At the DFT-r2SCAN level, K4Na2PAs (P-6m2) shows a cell volume V (8 atoms) of 250.2 Å³ and a volume per atom of 31.27 Å³.

At the DFT-r2SCAN level, Si7C3 (#8) shows a cell volume (Z = 2) of 277.5 Å³.

At the MS-PBEl level, Ta5Mn (#123) shows a unit cell volume of 99.25 Å³ and a number of formula units Z of 1.

At the r2SCAN+rVV10 level, Sr2ScO3Cl (#12) shows a unit cell volume of 463.4 Å³ and a number of formula units Z of 4.

According to MACE-MPA-0 (machine-learned potential), TiZr2Se6 (#71) has a volume of the conventional unit cell (Z = 2) of 407.5 Å³.

At the rVV10 level, In3Ga3SSe5 (Cm) shows a volume of the conventional unit cell (Z = 2) of 665.1 Å³ and a volume per atom of 27.71 Å³.

According to DFT-PBEsol, In5AlP5As (#156) has a volume of the unit cell (Z = 1) of 299.7 Å³.

According to r2SCAN+U, MgMn(CO3)2 (#148) has a conventional cell volume (hexagonal axes, Z = 3) of 293.7 Å³.

At the HSE06+D3 level, monoclinic lithium carbonate shows a unit cell volume of 223.9 Å³ and a number of atoms in the cell of 24.

According to DFT-r2SCAN, Ag2CuIn2 (#12) has a volume of the unit cell of 188.1 Å³ and a number of formula units Z of 2.

According to r2SCAN+rVV10, potassium trifluorostannate(II) (KSnF3) (#59) has a unit-cell volume of 188.6 Å³ and a number of formula units Z of 2.

According to DFT-r2SCAN, ScGe2TaO8 (#119) has a cell volume V (Z = 2) of 268.2 Å³.